DFT results

| formula | symmetry | theory | remark | magnetic moment [μB/formula unit] |
|---|---|---|---|---|
| BiGdSr | P4/nmm, tetragonal | r²SCAN+rVV10 | the magnetic order is undecided | 8.64 |
| MnCdTe$_2$ | P3m1, trigonal | DFT-r2SCAN | not the ground state | 5.0 |